Calculated properties

At the PBEsol level, CsKPdH2 (R3m) shows a volume of the unit cell (hexagonal axes) of 415.8 Å³ and a number of formula units Z of 3.

According to r2SCAN, YCoIn5 (P4/mmm, No. 123) has a unit cell volume (Z = 1) of 153.9 Å³.

At the PBEsol level, RuCuAg (I4mm, No. 107) shows a unit cell volume (Z = 2) of 82.77 Å³ and a volume per atom of 13.80 Å³.

At the r²SCAN+rVV10 level, Ti2WS8 (Pm, No. 6) shows a unit cell volume of 416.5 Å³, a number of atoms in the cell of 22 and a volume per atom of 18.93 Å³.

At the r²SCAN+D3(BJ)-ATM level, CaMg3Bi2N6 (P1, No. 1) shows a unit cell volume (Z = 1) of 182.0 Å³.

At the PET-OMAD-S (machine-learned potential) level, copper thiogallate (CuGaS2) (Cc, No. 9) shows a unit-cell volume of 292.2 Å³ and a number of atoms in the cell of 16.

At the r2SCAN level, CrRu (Pm-3m) shows a conventional cell volume (2 atoms) of 26.80 Å³.

According to HSE06, Ti2CN (Pnnm, No. 58) has a unit-cell volume (8 atoms) of 77.52 Å³ and a volume per atom of 9.689 Å³.

According to PBEsol, ferrous niobate (FeNb2O6) (C2/m, No. 12) has a unit-cell volume of 217.8 Å³ and a number of atoms in the cell of 18.

At the PBEsol level, LaScLu2S6 (Pmn21, No. 31) shows a cell volume V of 440.9 Å³ and a number of formula units Z of 2.

According to PBE, TiWCo4 (F-43m, No. 216) has a cell volume V of 290.1 Å³ and a number of atoms in the cell of 24.

At the r2SCAN level, α-manganese(II) molybdate shows a volume of the conventional unit cell (Z = 8) of 678.7 Å³ and a volume per atom of 14.14 Å³.